According to r²SCAN, orthorhombic Pt3P2 (Pccn, no. 56) has a density of 13.24 g/cm³, an energy above competing phases of 77 meV/atom, a cohesive energy of 5.24 eV/atom and a states at Fermi level of 0.29 per eV per atom.
At the r²SCAN level, Au3VTe4 (P-43m) shows a density of 7.83 g/cm³, an energy above competing phases of 59 meV/atom and a cohesive energy of 3.20 eV/atom.